r2SCAN run on SnBe₂GeP₄ in #82 finished: unit cell volume (16 atoms) = 299.2 Å³
PET-OMat-S (machine-learned potential) run on RhTa₃ in #223 finished: conventional cell volume = 137.7 Å³, number of formula units Z = 2
PBE+D3(BJ) run on TaW2TiSe8 in Pmm2 finished: unit-cell volume (Z = 1) = 245.7 Å³
GFN1-xTB (tight binding) run on B₄NPAs₂ in #160 finished: cell volume V (hexagonal axes) = 266.9 Å³, number of formula units Z = 3
LAK run on chalcopyrite InAuTe₂ finished: unit cell volume (16 atoms) = 564.8 Å³, volume per atom = 35.30 Å³
r2SCAN+rVV10 run on β-SnS in Cmcm finished: conventional cell volume (Z = 4) = 190.9 Å³, volume per atom = 23.86 Å³
r2SCAN+rVV10 run on Fe₂O₂BrF in #11 finished: cell volume V (12 atoms) = 182.8 Å³, volume per atom = 15.23 Å³
MACE-MPA-0 (machine-learned potential) run on PbTaS₂ in #63 finished: volume of the unit cell (16 atoms) = 357.3 Å³
GFN1-xTB (tight binding) run on ScGaIn₄N₆ in #25 finished: cell volume = 159.9 Å³, number of atoms in the cell = 12, volume per atom = 13.33 Å³
PBEsol run on MoNbN₂ in #123 finished: unit cell volume (Z = 1) = 40.77 Å³
r2SCAN run on CsVMoO6 in P3 finished: cell volume V (Z = 1) = 151.7 Å³
r2SCAN run on ScZnNaSe₃ in #160 finished: unit cell volume (hexagonal axes) = 414.4 Å³, number of formula units Z = 3, volume per atom = 23.02 Å³